Calculated properties

Task: estimate the r2SCAN result for a (10-1) slab of Fe5O7 in C2/m, monoclinic (terminated by FeO over O and, on the other side, terminated by FeO over FeO and O).
Answer: surface energy averaged over both terminations 1.31 J m-2 and mean direction-averaged surface stress (tensile positive) -0.7 N/m

Q: What does r2SCAN give for ordered Ba0.5Sr0.5Mg in Fm-3m, cubic?
A: The plasma frequency is 3.35 eV, the root-mean-square Fermi velocity is 4.48 ×10⁵ m/s and the product of resistivity and mean free path is 21.0 ×10⁻¹⁶ Ω m².

Q: What does r²SCAN+rVV10 give for C6H10EuN3O11P2 in C2/c, monoclinic?
A: The n(P 3p) per atom summed over filled states is 1.3, the normalized first moment of the occupied P 3p projected density of states about the VBM is -5.25 eV, the n(O 2p) per atom summed over filled states is 4.8, the normalized first moment of the occupied O 2p projected density of states about the VBM is -3.03 eV, the n(N 2p) per atom summed over filled states is 2.6 and the normalized first moment of the occupied N 2p projected density of states about the VBM is -5.47 eV.

Task: estimate the r²SCAN+rVV10 result for cadmium bromide in P63mc, hexagonal.
Answer: energy above hull (E_hull) 0.0 meV atom⁻¹, energy of cohesion 2.48 eV per atom and mass density 5.24 g/cm³
As measured, CdBr2 (R-3m) has a cohesive energy of 156.4 kcal/mol (298 K) and a density of 5.19 g/cm³ (298 K).

Q: What does HSE06 give for RbFeO6I in P312 (at 20 GPa)?
A: The magnetization M is 0.22 μB/atom.

Task: estimate the r²SCAN+U+rVV10 result for Y2BiNiO6 in P1, triclinic (remark: the magnetic order is undecided).
Answer: maximum local magnetic moment 1.69 μB and energy advantage of parallel spin alignment over the best alternative arrangement 0.0 meV per magnetic atom

Q: What does r2SCAN give for ScMoAl in Amm2, orthorhombic?
A: The absorptive part of the interband relative permittivity at 0.5 eV is 86, the absorptive part of the interband relative permittivity at 0.75 eV is 51, the absorptive part of the interband relative permittivity at 1 eV is 40, the absorptive part of the interband relative permittivity at 1.25 eV is 37, the absorptive part of the interband relative permittivity at 1.5 eV is 32 and the absorptive part of the interband relative permittivity at 2 eV is 23.

Task: estimate the r²SCAN + spin-orbit coupling result for free carriers (electrons) in SrMo2O4(AsO4)2 in P21/c, monoclinic.
Answer: S at carrier concentration 1e+18 cm⁻³ and T = 900 K -806 uV/K, S at carrier concentration 1e+19 cm⁻³ and T = 900 K -608 uV/K, S at carrier concentration 1e+20 cm⁻³ and T = 900 K -409 uV/K and S at carrier concentration 1e+21 cm⁻³ and T = 900 K -213 uV/K